First-principles data

Q: What does HSE06 + spin-orbit coupling give for the Al0.4375Ga0.5625N–Al0.625Ga0.375N heterointerface, pseudomorphic on AlN(10−10) (remark: this method failed a lab check: barrier for holes)?
A: The hole barrier from the first layer into the second is 0.145 eV.